Calculated properties

## Sc6Ni24Ge12B (P2/m), no spin
DFT (r2SCAN) results
cell volume per atom: 13.1 Å³ per atom

## 3R-MoSeS (R3m), neutral Se vacancy, Se-rich
r2SCAN+rVV10 results
energy of formation: 2.73 eV

## RuTi2Sr2N5 (Immm), double counting: fixed, bands: r2scan, kelvin: 600
r2SCAN+DMFT at 600 K with a fixed double counting, paramagnetic results
energy gap from paramagnetic DMFT: 0.0 eV
m*/m_band (DMFT): 1.48
γ_DMFT per f.u.: 22.3 mJ/(mol K²)
largest long-lived local moment along one axis in paramagnetic DMFT: 0.51 μ_B
maximum DMFT instantaneous local moment √⟨m_z²⟩: 1.57 μ_B

## Sr2AgHgCdV3O12 (Ibca)
DFT (r2SCAN) results
calculated density: 5.60 g/cc
decomposition energy (negative if stable): 25 meV atom⁻¹
energy of cohesion: 5.11 eV per atom

## RbCm(SO4)2 (P2/c)
DFT (r2SCAN) results
energy above the convex hull: 0.0 meV atom⁻¹
energy of cohesion: 4.97 eV per atom
calculated density: 4.76 g/cc
total magnetization: 0.00 μB per formula unit
SOC-corrected formation energy: -2.196 eV per atom

## InZn2Pd4Ti (P4/mmm)
DFT (r2SCAN) results
ρλ product along the least favorable axis: 19.3 ×10⁻¹⁶ Ω m²

## AlBaLiF6 (P21/c), conduction-band electrons
HSE06 + spin-orbit coupling results
900 K Seebeck coefficient when doped to 1e+18 carriers per cubic centimeter: -563 μV K⁻¹
900 K Seebeck coefficient when doped to 1e+19 carriers per cubic centimeter: -366 μV K⁻¹
900 K Seebeck coefficient when doped to 1e+20 carriers per cubic centimeter: -180 μV K⁻¹

## calcium tungstate (I41/a)
AFQMC on cohesion (with the RPA's size correction) results
auxiliary-field QMC cohesive energy E_coh: 6.42 eV per atom
ratio of the correlation contribution to the total cohesive energy: 43 %

## In3HfN4 (Pm-3m)
MACE-MPA-0 (machine-learned potential) results
G_Hill: 69.83 GPa
Hill Young's modulus EH: 182.9 GPa
highest phonon frequency at q = 0 for the cell used in the calculation: 399.7 cm^-1
alloy formation enthalpy from the Fm-3m parent compounds HfN and InN: 120.8 meV atom⁻¹
Poisson's ratio (Voigt–Reuss–Hill average): 0.310
vL (polycrystal): 5.217 km s⁻¹

## CdGeAsP (I212121)
DFT (r2SCAN) results
ε∞: 12.4
ionic part of the relative permittivity: 2.43
refractive index (RI): 3.52
birefringence Δn: 0.071
sub-gap reflectivity R: 0.311
αe: 18.0 Å³ per formula unit

## SrBPO5 (P3121)
r2SCAN+U, at the ground state's structure results
estimated depth of the Ce³⁺ 5d level below the conduction band edge: 1.89 eV

## lithium guanidinate (P21/c), at T = 300 K
r2SCAN+rVV10 results
third-order force as a percentage of the second-order force for classical thermal displacements: 15

## glassy Ta28.57O71.43 (at.%), H interstitial (H_i)
hybrid DFT (HSE06) results
remark: this method missed its lab check; a learned potential made the glass; only 6 of 12 sites gave a value
std. dev. over sites, vertical level vs. VBM, 0 → +1: 0.25 eV

## C26H39Cl2DyN2O4 (C2)
r2SCAN+rVV10 results
remark: 4f levels left out
energy above the convex hull: 180 meV atom⁻¹
calculated density: 1.71 g/cc

## Cu4Ti3Si6 (I4/mmm)
DFT (r2SCAN) results
Ti 3d electron count per atom (filled states): 3.2
mean energy of the filled titanium 3d states measured from the Fermi level: -2.07 eV
Cu 3d electron count per atom (filled states): 9.7
mean energy of the filled copper 3d states measured from the Fermi level: -4.15 eV
Si 3p electron count per atom (filled states): 3.1
mean energy of the filled silicon 3p states measured from the Fermi level: -4.14 eV

## TiCu4ZnAl2 (I41/amd)
DFT (r2SCAN) results
titanium electric field gradient (Vzz): 0.94 ×10²¹ V/m²
η of the EFG at Ti: 0.00
absolute value of the nuclear quadrupole coupling constant of titanium: 5.64 MHz
frequency of the uppermost Ti NQR line: 1.21 MHz
copper electric field gradient (Vzz): -1.62 ×10²¹ V/m²
η of the EFG at Cu: 0.37

## 3C-silicon carbide, Mo replacing Si (Mo_Si)
r2SCAN with HSE06 band edges results
zero-phonon transition energy for electron capture by the q = +2 defect: 1.34 eV
Franck-Condon shift dFC for capture of an electron by a center of charge +2: 0.33 eV
mean phonon energy ħω for electron capture at q = +2: 96 meV
HR factor S, lower limit (e⁻ capture, charge state +2): 3.4
classical activation energy for non-radiative electron capture by a centre of charge +2: 0.78 eV
luminescence peak if a centre of charge +2 captures an electron radiatively: 1.01 eV

## N2H9AsO4 (P21/c)
r2SCAN+rVV10 shifted to the HSE06 gap results
refractive index extrapolated to infinite wavelength: 1.56
ε∞: 2.44
refractive index at a wavelength of 589 nm: 1.57
birefringence in the long-wavelength limit: 0.026
Δn(589 nm): 0.027
νd: 62

## K2HgNp3O12 (C2/m)
DFT (r2SCAN) results
minimum neptunium–oxygen bond distance d_min: 1.80 Å
minimum mercury–oxygen bond distance d_min: 2.00 Å
minimum potassium–oxygen bond distance d_min: 2.82 Å

## monoclinic MgB12C2, positive charge carriers (holes)
r2SCAN + spin-orbit coupling results
900 K Seebeck coefficient when doped to 1e+18 carriers per cubic centimeter: 739 μV K⁻¹
900 K Seebeck coefficient when doped to 1e+19 carriers per cubic centimeter: 541 μV K⁻¹
900 K Seebeck coefficient when doped to 1e+20 carriers per cubic centimeter: 344 μV K⁻¹
900 K Seebeck coefficient when doped to 1e+21 carriers per cubic centimeter: 159 μV K⁻¹

## AuFeI4 (I-4)
r2SCAN+U+rVV10 results
effective hole mass parallel to the ab plane: 1.5 m_0
mh* (∥ c): 2.3 m_0

## Ga2Ba3N4 (C2/c)
DFT (r2SCAN) results
bulk/shear modulus ratio: 2.07
speed of longitudinal sound waves: 4.49 km s⁻¹
transverse acoustic velocity: 2.43 km s⁻¹
mean sound velocity vm: 2.72 km s⁻¹
Debye temperature: 309 K
lower limit of lattice thermal conductivity: 0.76 W/m-K

## Ta4WIr5 (P4/mmm)
DFT (r2SCAN) results
absorptive part of the interband relative permittivity at 0.5 eV: 31
absorptive part of the interband relative permittivity at 0.75 eV: 20
absorptive part of the interband relative permittivity at 1 eV: 10
absorptive part of the interband relative permittivity at 1.25 eV: 7.2
absorptive part of the interband relative permittivity at 1.5 eV: 7.0
absorptive part of the interband relative permittivity at 2 eV: 17

## InLuKCsCl6 (R3), lattice fixed to that of CsKScInCl6
DFT (r2SCAN) results
mean nearest-neighbor separation: 2.758 Å
mean Lu-site bond distance (CN = 6): 2.576 Å

## gallium fluoride (R-3c)
r2SCAN0 results
calculated bandgap energy: 9.37 eV
experimental value: band gap 9.6 eV (rhombohedral)

## Sr4GeN4 (C2/c)
r2SCAN + spin-orbit coupling results
valence-band spin-splitting energy: 0.00 meV
valence-band spin-splitting constant: 0.00 eV Å
energy separation of the spin-split conduction bands: 0.00 meV
spin-splitting parameter α of the conduction band: 0.00 eV Å

## Ca2ZnSb (Amm2)
r2SCAN+rVV10 results
compression modulus: 44 GPa

## GaTiSi (Cmcm), -1.2% isotropic strain within the (001) plane
DFT (r2SCAN) results
lattice parameter a: 3.602 Å
cell length b: 13.43 Å
c-axis lattice parameter: 3.645 Å
calculated density: 5.488 g/cc
mean nearest-neighbor separation: 2.542 Å
min. Ga–1NN distance: 2.564 Å

## PtPdCaSr (Amm2)
DFT (r2SCAN) results
compression modulus: 53 GPa

## Sn6TeSe2S3 (C2/m)
r2SCAN+rVV10 results
D(EF) with spin-orbit interaction: 0.03 per eV per atom

## Ga3Sr3Si2 (Cmcm)
DFT (r2SCAN) results
Sr 4d projected DOS at the Fermi level (states/eV per Sr atom): 0.41
Ga 4s projected DOS at the Fermi level (states/eV per Ga atom): 0.032
Ga 4p projected DOS at the Fermi level (states/eV per Ga atom): 0.30
Si 3p projected DOS at the Fermi level (states/eV per Si atom): 0.13

## Ti2WSi2C5 (R3m), pressurized to 2.5 GPa
DFT-PBEsol results
cell volume per atom: 11.7 Å³ per atom